Simulation summary

Within HSEsol, a (11-20) thin film of AsISr2 (thickness t ≈ 9 Å (ordered-cell indices), P substitution at the outermost As sites) is found to have a calculated energy band gap of 1.82 eV. orthorhombic Ca2O5Sb2 [Pnma, orthorhombic] was studied in HSE06 hybrid DFT, where its calculated energy band gap equals 2.69 eV. Within HISS+SOC, trigonal AsTe2Y3 [P-3m1, trigonal] ((0001) plane strained biaxially by +0.75%) is found to have a calculated energy band gap of 0.00 eV. cubic AlRe3O12 (aluminium perrhenate) [Ia-3, cubic] was studied in r2SCANh, where its calculated energy band gap equals 5.51 eV.